Simulation summary

At the r2SCAN with HSE06 band edges level, the point defect Co_{Mg} in SrLaMgTaO6 [Pc] (growth conditions most conducive to defect formation) (remark: further charges may be stable) shows an E_f(q = +3, E_F = E_VBM) of -4.49 eV, an E_f(q = +2, E_F = E_VBM) of -3.62 eV, an E_f(q = +1, E_F = E_VBM) of -2.18 eV and an E_f(q = -1, E_F = E_VBM) of 4.63 eV.

At the r2SCAN with HSE06 band edges level, the point defect Ni_{In} in orthorhombic AIS (growth conditions most conducive to defect formation) (remark: further charges may be stable) shows an E_f(q = 0, E_F = E_VBM) of 0.86 eV, an E_f(q = -1, E_F = E_VBM) of 1.81 eV and an E_f(q = -2, E_F = E_VBM) of 4.15 eV.

According to r2SCAN+rVV10 with HSE06 band edges, the point defect Sr_{Ag} in silver mercury iodide (Ag2HgI4) [P-42m] (in equilibrium with the competing phases the host would decompose into) has an E_f(q = +1, E_F = E_VBM) of 0.17 eV, an E_f(q = 0, E_F = E_VBM) of 1.32 eV and an E_f(q = -1, E_F = E_VBM) of 2.72 eV.

According to r2SCAN with HSE06 band edges, the point defect H_{i} in titanium tin oxide TiSn7O16 [Immm] (growth conditions most conducive to defect formation) (remark: further charges may be stable) has an E_f(q = +1, E_F = E_VBM) of -2.03 eV and an E_f(q = 0, E_F = E_VBM) of 0.78 eV.

At the r2SCAN+rVV10 with HSE06 band edges level, the point defect N_{Te} in chalcopyrite silver gallium telluride (growth conditions most conducive to defect formation) shows an E_f(q = 0, E_F = E_VBM) of 2.91 eV and an E_f(q = -1, E_F = E_VBM) of 2.94 eV.

At the r2SCAN with HSE06 band edges level, the point defect V_{O} in hexagonal InGaO3 (Wyckoff 4f, x = 1/3, y = 2/3, z = 0.09, chemical potentials most favourable to this defect) shows an E_f(q = +2, E_F = E_VBM) of -4.44 eV.

According to r2SCAN+rVV10 with HSE06 band edges, the point defect Hg_{i} in cinnabar-type mercuric telluride (growth conditions most conducive to defect formation) (remark: further charges may be stable) has an E_f(q = +2, E_F = E_VBM) of -0.23 eV, an E_f(q = +1, E_F = E_VBM) of 0.70 eV and an E_f(q = 0, E_F = E_VBM) of 1.65 eV.

According to r2SCAN with HSE06 band edges, the point defect Mg_{Ga} in strontium gallate (SrGa2O4) [P21/c] (4e site at (0.3, 0.59, 0.89), most favorable growth conditions for the defect) (remark: further charges may be stable) has an E_f(q = 0, E_F = E_VBM) of 2.04 eV and an E_f(q = -1, E_F = E_VBM) of 3.52 eV.

According to r2SCAN with HSE06 band edges, Co on Ca's site in Ca3N2 [R-3c] (in the growth that favours it most) has an E_f(q = +3, E_F = E_VBM) of -0.33 eV, an E_f(q = +2, E_F = E_VBM) of 0.07 eV, an E_f(q = +1, E_F = E_VBM) of 0.70 eV, an E_f(q = 0, E_F = E_VBM) of 1.75 eV and an E_f(q = -1, E_F = E_VBM) of 3.27 eV.

According to r2SCAN+rVV10 with HSE06 band edges, Ti vacancy in α-TiNI [Pmmn] (in equilibrium with the phases into which the crystal would decompose) (remark: further charges may be stable) has an E_f(q = +2, E_F = E_VBM) of 3.90 eV, an E_f(q = -2, E_F = E_VBM) of 4.26 eV, an E_f(q = -3, E_F = E_VBM) of 4.38 eV and an E_f(q = -4, E_F = E_VBM) of 5.56 eV.

At the r2SCAN with HSE06 band edges level, the point defect Gd_{Cd} in CdGeAsP [I212121] (growth conditions most conducive to defect formation) shows an E_f(q = 0, E_F = E_VBM) of 2.13 eV.

At the r2SCAN with HSE06 band edges level, Sr on Ba's site in orthorhombic BaF2 [Pnma] (in the growth that favours it most) (remark: further charges may be stable) shows an E_f(q = +1, E_F = E_VBM) of -1.60 eV and an E_f(q = 0, E_F = E_VBM) of 0.18 eV.

According to r2SCAN+rVV10 with HSE06 band edges, the point defect Te_{i} in Bi6TeO12 [R-3] (growth conditions most conducive to defect formation) (remark: further charges may be stable) has an E_f(q = +6, E_F = E_VBM) of -5.35 eV, an E_f(q = +5, E_F = E_VBM) of -3.30 eV, an E_f(q = +4, E_F = E_VBM) of -2.56 eV and an E_f(q = +2, E_F = E_VBM) of 0.76 eV.

At the r2SCAN+rVV10 with HSE06 band edges level, the point defect Li_{i} in alphaII-vanadium oxyphosphate (growth conditions most conducive to defect formation) shows an E_f(q = +1, E_F = E_VBM) of -1.77 eV and an E_f(q = 0, E_F = E_VBM) of 0.46 eV.

At the r2SCAN with HSE06 band edges level, the point defect Tb_{Y} in Y3CuGeSe7 [P63] (growth conditions most conducive to defect formation) shows an E_f(q = +1, E_F = E_VBM) of -0.01 eV and an E_f(q = 0, E_F = E_VBM) of 0.01 eV.

According to r2SCAN with HSE06 band edges, La vacancy in Ca2LaNbO6 [Pc] (in the growth that favours it most) has an E_f(q = +1, E_F = E_VBM) of 2.29 eV, an E_f(q = 0, E_F = E_VBM) of 3.77 eV and an E_f(q = -3, E_F = E_VBM) of 8.52 eV.

At the r2SCAN with HSE06 band edges level, the point defect Ga_{Be} in B3 beryllium sulphide (growth conditions most conducive to defect formation) (remark: further charges may be stable) shows an E_f(q = +1, E_F = E_VBM) of -1.58 eV and an E_f(q = -1, E_F = E_VBM) of 6.42 eV.

According to r2SCAN+rVV10 with HSE06 band edges, F on O's site in CsAgO [I4/mmm] (in the growth that favours it most) has an E_f(q = +1, E_F = E_VBM) of 0.83 eV, an E_f(q = 0, E_F = E_VBM) of 2.65 eV and an E_f(q = -1, E_F = E_VBM) of 4.63 eV.

At the r2SCAN+rVV10 with HSE06 band edges level, the point defect Mg_{La} in lanthanum bismuth telluride LaBi3Te6 [P21/m] (growth conditions most conducive to defect formation) shows an E_f(q = +1, E_F = E_VBM) of 0.95 eV and an E_f(q = -1, E_F = E_VBM) of 1.31 eV.

At the r2SCAN with HSE06 band edges level, F on O's site in Mg2(BO3)F [Pnma] (site 4c at 0.03 0.25 0.86, in the growth that favours it most) shows an E_f(q = +1, E_F = E_VBM) of -2.60 eV, an E_f(q = 0, E_F = E_VBM) of 2.48 eV and an E_f(q = -1, E_F = E_VBM) of 6.91 eV.

At the r2SCAN with HSE06 band edges level, the point defect F_{Se} in yttrium copper selenide YCuSe2 [C2/m] (Wyckoff 4i, x = 0.38, y = 0, z = 0.71, growth conditions giving the defect its lowest formation energy) shows an E_f(q = +1, E_F = E_VBM) of 0.68 eV and an E_f(q = -1, E_F = E_VBM) of 4.10 eV.

At the r2SCAN with HSE06 band edges level, the point defect H_{i} in copper gold indium sulfide CuAuIn2S4 [Fmm2] (growth conditions most conducive to defect formation) shows an E_f(q = +1, E_F = E_VBM) of 0.05 eV and an E_f(q = -1, E_F = E_VBM) of 3.22 eV.

According to r2SCAN with HSE06 band edges, the point defect Co_{Sr} in Sr2(CN2)Cl2 [C2/m] (growth conditions most conducive to defect formation) (remark: further charges may be stable) has an E_f(q = +3, E_F = E_VBM) of 3.63 eV, an E_f(q = +2, E_F = E_VBM) of 3.29 eV, an E_f(q = +1, E_F = E_VBM) of 2.74 eV, an E_f(q = 0, E_F = E_VBM) of 3.48 eV, an E_f(q = -1, E_F = E_VBM) of 6.71 eV and an E_f(q = -2, E_F = E_VBM) of 11.78 eV.

At the r2SCAN+rVV10 with HSE06 band edges level, the point defect Li_{Cd} in Cd3Te2Se [Cc] (4a (0, 0.08, 0), allowed μ_i giving the lowest defect ΔH_f) shows an E_f(q = 0, E_F = E_VBM) of 1.05 eV and an E_f(q = -1, E_F = E_VBM) of 1.11 eV.

According to r2SCAN with HSE06 band edges, the point defect Nd_{Ca} in antiperovskite Ca3BiN [Pm-3m] (growth conditions most conducive to defect formation) has an E_f(q = +1, E_F = E_VBM) of -0.72 eV and an E_f(q = 0, E_F = E_VBM) of 0.33 eV.

According to r2SCAN with HSE06 band edges, the point defect N_{S} in potassium silver sulfide KAg5S3 [P-62c] (6h site at (0.45, 0.22, 0.25), under the most favorable growth conditions for the defect) has an E_f(q = +1, E_F = E_VBM) of 4.26 eV, an E_f(q = 0, E_F = E_VBM) of 4.30 eV and an E_f(q = -1, E_F = E_VBM) of 5.26 eV.

At the r2SCAN+rVV10 with HSE06 band edges level, interstitial S in 4H-SnS2 [P63mc] (in the growth that favours it most) (remark: further charges may be stable) shows an E_f(q = +4, E_F = E_VBM) of -2.37 eV, an E_f(q = +3, E_F = E_VBM) of -1.76 eV, an E_f(q = +2, E_F = E_VBM) of -0.95 eV, an E_f(q = +1, E_F = E_VBM) of 0.31 eV and an E_f(q = 0, E_F = E_VBM) of 1.30 eV.

According to r2SCAN with HSE06 band edges, interstitial Ca in CaBi2O4 [C2/m] (in the growth that favours it most) (remark: further charges may be stable) has an E_f(q = +2, E_F = E_VBM) of -1.60 eV, an E_f(q = +1, E_F = E_VBM) of 1.25 eV and an E_f(q = 0, E_F = E_VBM) of 4.15 eV.

At the r2SCAN with HSE06 band edges level, the point defect Vac_{V} in calcium zirconium vanadium oxide CaZrV2O8 [I-4m2] (2b position, fractional coordinates 0, 0, 0.5, optimal growth conditions for forming the defect) shows an E_f(q = -4, E_F = E_VBM) of 17.85 eV and an E_f(q = -5, E_F = E_VBM) of 20.55 eV.

At the r2SCAN+rVV10 with HSE06 band edges level, the point defect Ge_{P} in barium tin phosphide Ba3Sn2P4 [P21/c] (4e site at (0.47, 0.07, 0.28), most favorable growth conditions for the defect) shows an E_f(q = +1, E_F = E_VBM) of 0.73 eV, an E_f(q = 0, E_F = E_VBM) of 0.92 eV and an E_f(q = -1, E_F = E_VBM) of 1.55 eV.

At the r2SCAN with HSE06 band edges level, the point defect B_{Zr} in m-zirconium dioxide (growth conditions most conducive to defect formation) shows an E_f(q = +2, E_F = E_VBM) of 1.56 eV, an E_f(q = 0, E_F = E_VBM) of 3.04 eV and an E_f(q = -1, E_F = E_VBM) of 4.08 eV.

At the r2SCAN+rVV10 with HSE06 band edges level, the point defect Mg_{Cu} in Cu2BeSiTe4 [I-42m] (growth conditions most conducive to defect formation) (remark: further charges may be stable) shows an E_f(q = +1, E_F = E_VBM) of 0.64 eV.